Computed values

BEEF-vdW run on orthorhombic AlTi in Cmcm finished: cell volume V (Z = 4) = 131.8 Å³, volume per atom = 16.48 Å³